{"formula": "Mg3Rh3In", "sg": "R-3m", "xc": "PBEsol", "remark": "without LO-TO splitting", "highest-frequency Γ mode without LO–TO splitting [1/cm]": 325}
{"formula": "amorphous In–Hf–Si–Ge–O (18.2 at.% In, 9.8 at.% Hf, 6.2 at.% Si, 2.2 at.% Ge and 63.6 at.% O)", "xc": "r²SCAN+rVV10", "remark": "a learned potential made the glass", "density d [g/cm³]": 6.70}
{"formula": "interface between Sn (100) and wurtzite-structured AlN (10−10)", "xc": "r²SCAN+rVV10", "remark": "this method failed its lab check", "ideal work of separation (W_sep) [J/m^2]": 1.33, "W_adh (upper limit 2 × metal surface energy) [J/m^2]": 1.19, "contact angle θ [°]": 0}
{"formula": "Li3ClI2", "sg": "Imm2", "xc": "PET-MAD-S 1.6 (machine-learned potential)", "formation enthalpy [eV/atom]": -1.69}
{"formula": "C10H6Cd2O10", "sg": "C2/c", "xc": "r²SCAN+rVV10", "elastic stiffness C11 [GPa]": 126, "elastic stiffness C12 [GPa]": 35.7, "elastic stiffness C13 [GPa]": 21.0, "elastic stiffness C22 [GPa]": 76.9, "elastic stiffness C23 [GPa]": 16.9, "elastic stiffness C33 [GPa]": 47.1}
{"formula": "Mg3As2I12", "sg": "P-3", "xc": "HSE06", "total magnetic moment per atom [μ_B/atom]": 0.00}
{"formula": "hydrogen on an interstitial interface site of a MoSi2(110) film on Si(111)", "case": "1.95×10¹⁴ cm⁻²", "xc": "r²SCAN", "remark": "the contact is strongly strained; an idealized interface; this method failed its lab check", "interface segregation energy E_seg with respect to bulk Si [eV]": -1.58, "E(solute at interface) − E(solute in bulk MoSi2) [eV]": -1.32, "transfer energy from bulk Si to bulk MoSi2 [eV]": -0.27}
{"formula": "AlGe", "sg": "Imm2", "xc": "r²SCAN", "remark": "metallic, and in good metals electrons carry most of the heat", "K/G": 1.90, "longitudinal wave velocity [km/s]": 5.47, "v_t [km/s]": 3.04, "Debye velocity [km/s]": 3.39, "T_D [K]": 362, "κ_min [W/m-K]": 0.83}
{"formula": "Li2MgNpSe4", "sg": "P2/m", "xc": "r²SCAN", "d_NN(Mg–Se) [Å]": 2.77, "d_NN(Li–Se) [Å]": 2.78, "d_NN(Np–Se) [Å]": 2.78}
{"formula": "YNi6Si4", "sg": "P-6m2", "xc": "r²SCAN", "reflectivity at 450 nm [%]": 43, "reflectivity at 550 nm [%]": 49, "reflectivity at 633 nm [%]": 50, "reflectivity at 650 nm [%]": 50}
{"formula": "Al3HS4", "sg": "C2", "case": "point defect Be_Al", "xc": "r²SCAN, against HSE06's band edges", "donor level below the CBM [eV]": 2.07}
{"formula": "TiCu2Al", "sg": "F-43m", "xc": "HSE06", "density of states within about 0.2 eV of the Fermi energy [states/eV per atom]": 0.444, "Fermi velocity averaged over the Fermi surface [10⁵ m/s]": 4.602}
{"formula": "P2TeS6", "sg": "R3", "case": "Cl on S's site, site 9b at -0.01 0.31 0.97", "xc": "r²SCAN+rVV10 with HSE06 band edges", "number of unpaired spins in charge state +1": 0.00, "number of unpaired spins in charge state 0": 1, "number of unpaired spins in charge state -1": 0.00}
{"formula": "zircon-type TbPO4", "xc": "vdW-DF-cx, under hydrostatic pressure", "K_0 [GPa]": 147}
{"formula": "Rb2LiAsF6", "sg": "Fm-3m", "case": "under uniaxial strain of -1.2% in the [001] direction", "xc": "M06-SX", "theoretical electronic band gap [eV]": 6.60}
{"formula": "NaBa6", "sg": "P-1", "xc": "r²SCAN", "ω_p [eV]": 1.52, "RMS Fermi velocity [×10⁵ m/s]": 2.62, "figure of merit ρ_0λ [×10⁻¹⁶ Ω m²]": 61.2, "smallest principal plasma frequency [eV]": 1.40, "max. plasma freq. [eV]": 1.62, "ρλ product along the best axis [×10⁻¹⁶ Ω m²]": 57.7}